Co3Os [P-6m2] by r²SCAN -> volume of the conventional unit cell 47.08 Å³, number of atoms in the cell 4
CuAu-ordered GaAlN2 [P-4m2] by PET-MAD-S 1.6 (machine-learned potential) -> volume of the conventional unit cell 43.62 Å³, number of formula units Z 1
P8O17 [Pm] by r2SCAN+rVV10 -> volume of the conventional unit cell 315.5 Å³, number of atoms in the cell 25
CoY [I4₁/amd, #141] by r²SCAN -> volume of the conventional unit cell (16 atoms) 335.7 Å³